DFT results

Task: estimate the r2SCAN result for ScMoAl (space group Amm2).
Answer: formation energy -0.31 eV per atom

Q: What does r2SCAN give for RaZnAsF (space group P4/nmm)?
A: The vibrational free energy (50 K) is 25 meV/atom, the vibrational free energy (100 K) is 19 meV/atom, the vibrational free energy (200 K) is -4 meV/atom, the vibrational free energy (298 K) is -39 meV/atom, the vibrational free energy (600 K) is -190 meV/atom and the vibrational free energy (1000 K) is -449 meV/atom.

Q: What does r2SCAN give for Ba3Sr2CaO6 (space group C2/m) (remark: without LO-TO splitting)?
A: The highest zone-center phonon frequency is 420 cm⁻¹.

Task: estimate the r2SCAN+rVV10 result for Pd<sub>3</sub>VTe<sub>4</sub> (space group R3m).
Answer: plasma frequency 2.57 eV, rms Fermi velocity 4.00 ×10⁵ m/s, resistivity times mean free path 31.5 ×10⁻¹⁶ Ω m², lowest plasma frequency 2.11 eV, highest plasma frequency 2.78 eV and resistivity times mean free path along best axis 26.6 ×10⁻¹⁶ Ω m²

Task: estimate the r2SCAN+rVV10 result for C<sub>28</sub>H<sub>10</sub>F<sub>10</sub> (space group P-1).
Answer: nearest neighbours (C–H) 1.08 Å, nearest neighbours (C–C) 1.21 Å and nearest neighbours (C–F) 1.33 Å

Task: estimate the SevenNet-l3i5 (machine-learned potential) result for Cu<sub>2</sub>ZnGeTe<sub>4</sub> (space group Ama2).
Answer: shear modulus (Hill average) 13.99 GPa, Young's modulus (Hill average) 37.96 GPa, highest zone-centre vibration of the computed cell 195.5 cm⁻¹, energy relative to the I-4 order 44.04 meV/atom, Poisson's ratio (Hill average) 0.357 and longitudinal speed of sound in a polycrystal 3.325 km/s

Q: What does r2SCAN give for La<sub>5</sub>Pt<sub>2</sub>Bi (space group I4/mcm)?
A: The field gradient's asymmetry (Bi) is 0.00.

Q: What does GW (G0W0 from HSE06) give for ilmenite-type LiNbO3 (space group R-3)?
A: The computed widest gap near the Fermi level is 6.341 eV and the computed gap between filled and empty levels is 6.341 eV.
As measured, LiNbO3 (trigonal, R3c) has a band gap of 4.2 eV (single crystal).